compound, symmetry, theory, "highest vibration at Γ, with the longitudinal shift [cm⁻¹]", largest principal refractive index
O6 Ta1 V2, P1, "r2SCAN+U, with HSE06's ε∞", 918, 2.33